Within HSEsol, monticellite (CaMgO₄Si) (Pnma) is found to have a calculated least direct gap of 6.52 eV. Within HSE06, Ba₂O₂₁Se₂Ta₆ (C2/m) is found to have a calculated least direct gap of 4.49 eV, a calculated band gap with spin-orbit coupling of 4.34 eV and a calculated least direct gap with spin-orbit coupling of 4.47 eV. Within r2SCAN, Al₂CaO₈Si₂ (P3̄c1) is found to have a calculated least direct gap of 5.51 eV. Ga2TiF6 (P-3m1) was studied in HSE06, where its calculated least direct gap equals 1.29 eV and its calculated band gap with spin-orbit coupling equals 1.23 eV.